First-principles data

MgZn6In (space group No. 187); PET-OMAD-S (machine-learned potential); lowest zone-center optical phonon frequency (negative if imaginary): 26.82 1/cm
Co2NiAl3 (space group P4/mmm), on the lattice of Co2PtAl3; DFT (PBEsol); lowest zone-center optical phonon frequency (negative if imaginary): 127.4 1/cm
potassium lanthanum sulfide (space group No. 166), +3% strain along [1-100], no Poisson relaxation; DFT (PBEsol); lowest zone-center optical phonon frequency (negative if imaginary): 84.96 1/cm; relative permittivity ε_r (electronic contribution, averaged over directions): 4.798; mean long-wavelength refractive index: 2.190
MgHg2S3 (space group No. 9), uniaxially strained by +2.4% along [010]; DFT (r2SCAN); lowest zone-center optical phonon frequency (negative if imaginary): 22.23 1/cm